- stibioclaudetite (AsO3Sb), Zn replacing Sb, substituted fraction x = 1/8: r2SCAN+rVV10 (remark: doubtful: it includes the strain energy of another functional's geometry) substitution energy 1.9 eV
- ordered Ga0.75Al0.25As in P-4m2, Se replacing As (next to 2 Al and 2 Ga), substituted fraction x = 1/16: DFT (LDA) (remark: doubtful: it includes the strain energy of another functional's geometry) substitution energy 0.3 eV